Computed values

When Pa-3 MgSe2(110) on Fd-3m La2Zr2O7(110) is calculated with r2SCAN+rVV10, the interface separation energy is 0.58 J m⁻², the d_min (film–substrate) is 1.94 Å and the interface dipole is 1.13 eV. When orthorhombic Sb2S3(100)/cubic ScF3(100) is calculated with r2SCAN+rVV10, the interface separation energy is 0.30 J m⁻², the d_min (film–substrate) is 2.41 Å and the interface dipole is -1.00 eV.